DFT results

At the HSE06 hybrid DFT level, the F_N–H_i center in hexagonal gallium nitride shows an E_b (F_N•• + H_i• → (F_N-H_i)•••, energy released on pairing) of -0.80 eV and an E_b (F_N× + H_i• → (F_N-H_i)•, energy released on pairing) of 2.20 eV.